compound & space group & case & functional & remark & result & observed \\
\hline
orthorhombic YRh$_2$Si & Cmcm, No. 63 & - & r²SCAN & - & volume 17.5 Å³ per atom & - \\
MoAlB MAB phase & Cmcm, No. 63 & p-type conduction & r²SCAN+SOC & The undoped crystal's own electrons and holes change the coefficient by 10 μV/K or more up to 10²¹ per cm³ at 300 K, up to 10²¹ at 600 K and up to 10²¹ at 900 K, and the second set's often at heavier doping and lower temperature too. Those values, of which some even have their sign reversed, hang on the overlap, and on giving electrons and holes the same relaxation time. r2SCAN can close a real gap. HSE06 gives these bands no gap & Seebeck coefficient at 300 K (doping 1e+18 per cm³) -13 μV/K; Seebeck coefficient at 300 K (doping 1e+19 per cm³) -13 μV/K; Seebeck coefficient at 300 K (doping 1e+20 per cm³) -13 μV/K; Seebeck coefficient at 300 K (doping 1e+21 per cm³) -12 μV/K & - \\
orthorhombic CaRh$_2$O$_4$ & Pnma, No. 62 & at 300 K & r²SCAN & - & lattice thermal conductivity (a) 7.5 W/(m K); lattice thermal conductivity (b) 26 W/(m K); lattice thermal conductivity (c) 11 W/(m K) & - \\
triclinic Ba$_2$MoO$_5$ & P1, No. 1 & - & r²SCAN & - & mean Bader basin volume (Ba) 26.2 Å³; mean Bader basin volume (Mo) 10.7 Å³; mean Bader basin volume (O) 18.0 Å³ & - \\
tetragonal Cs$_3$SiF$_7$ & P4/mbm, No. 127 & - & r²SCAN & - & highest polar longitudinal frequency 765 cm-1 & - \\
MgPdPt & Pm & - & r²SCAN & - & mean interband ε2 from 800 to 2500 nm 39 & - \\
trigonal Pb$_2$SnS$_2$Te (11$\bar{2}$0) & P$\bar{3}$m1, No. 164 & 8.5 Å film & SG4 & - & surface electron affinity 3.40 eV & - \\
rhombohedral BaCa$_2$V$_2$O$_8$ & R$\bar{3}$, No. 148 & - & r²SCAN & - & electron Frohlich coupling 8.22; mean longitudinal polar phonon 51 meV & - \\
tetragonal Sc$_4$HfIn$_5$ & P4/mmm, No. 123 & - & r²SCAN & - & largest spin moment within a sphere 0.42 μB & - \\
triclinic Na$_3$Fe(NH$_3$)(CN)$_5$·7H$_2$O & P$\bar{1}$, No. 2 & - & r²SCAN+rVV10 shifted to the HSE06 gap & - & refractive index at long wavelengths 1.60; electronic permittivity 2.57; refractive index at 589 nm 1.62; birefringence at long wavelengths 0.068; birefringence at 589 nm 0.072; Abbe number 44 & - \\
cubic ZnSe & - & - & AM05 & - & TO phonon at Γ 205 cm⁻¹ & zone-centre TO phonon = 205 cm⁻¹ (zincblende) \\
monoclinic Fe$_8$Co$_2$Si & C2/m, No. 12 & - & r²SCAN & - & net magnetic moment 2.18 μB per atom & - \\
tetragonal Mo$_5$Pt$_4$ & I4/mmm, No. 139 & - & r²SCAN & - & mean Bader basin volume (Mo) 13.6 Å³; mean Bader basin volume (Pt) 17.5 Å³ & - \\
rhombohedral SmThN$_2$ & R$\bar{3}$m, No. 166 & - & linear response in r²SCAN & - & electron-phonon coupling λ 0.44 & - \\
Ir(001) on a monoclinic tungsten trioxide-structured WO$_3$(010) substrate & - & - & r²SCAN+rVV10 with HSE06 band edges & - & electron barrier 0.12 eV & - \\
orthorhombic BaPdS$_2$ & Cmcm, No. 63 & at 300 K & r²SCAN+rVV10 & - & median free path (heat carriers) 8.7 nm; median speed (heat carriers) 2.0 km/s; median lifetime (heat carriers) 5.1 ps & - \\
Fe2Rh9Pd & P4/mmm & - & r²SCAN & - & states at the Fermi level 1.15 per eV per atom & - \\
tetragonal Ag$_2$MgSiS$_4$ & I$\bar{4}$2m, No. 121 & - & r²SCAN & - & rms displacement along one axis at 0 K (Ag) 0.056 Å; rms displacement along one axis at 0 K (Mg) 0.063 Å; rms displacement along one axis at 0 K (Si) 0.049 Å; rms displacement along one axis at 0 K (S) 0.054 Å & - \\
anticotunnite Li$_2$O & - & S substituting for O (S$_\text{O}$) & r²SCAN with HSE06 band edges & further charges may be stable & emission width at 300 K (electron capture at charge +1) 0.75 eV & - \\
L12 YPt$_3$ & Pm$\bar{3}$m, No. 221 & - & Eliashberg theory (on r²SCAN's linear response, with PBEsol's spin-orbit correction) & - & Sommerfeld coefficient γ in r2SCAN, with any correction for spin-orbit coupling 8.65 mJ/(mol K²); superconducting temperature by anisotropic Eliashberg theory in r2SCAN, with any correction for spin-orbit coupling 0.0 K; electron-phonon coupling λ 0.29; superconducting temperature by isotropic Eliashberg theory 0.0 K; product of λ and the phonons' mean square energy in r2SCAN, with any correction for spin-orbit coupling 47 meV²; logarithmic mean energy of the phonons that couple in r2SCAN, with any correction for spin-orbit coupling 11.3 meV & - \\
tetragonal Zn$_2$SSe & I4$_1$/amd, No. 141 & at 2 GPa & GGA-PBEsol & - & lowest optical phonon at the zone centre (negative if imaginary) 35.62 cm⁻¹ & - \\
La4Rh2I & R-3m & - & r²SCAN+rVV10 & - & plasma frequency 2.51 eV; rms Fermi velocity 2.98 ×10⁵ m/s; resistivity times mean free path 25.3 ×10⁻¹⁶ Ω m²; lowest plasma frequency 1.80 eV; highest plasma frequency 2.79 eV; resistivity times mean free path along best axis 21.6 ×10⁻¹⁶ Ω m² & - \\
hexagonal HoCuIn & P$\bar{6}$2m, No. 189 & - & r²SCAN & - & unscreened plasma energy of free electrons 3.81 eV; least unscreened plasma energy over polarisations 2.51 eV; lowest plasmon 13.42 eV; plasmonic quality −ε1/ε2 at 633 nm 0.04; sunlight absorbed by an opaque piece 43 %; daylight through a 10 nm film 25 % & - \\
monoclinic Sr$_3$Pb$_2$Be$_4$Ti$_4$O$_{17}$ & C2, No. 5 & - & r²SCAN & - & net magnetic moment 0.00 μB per atom & - \\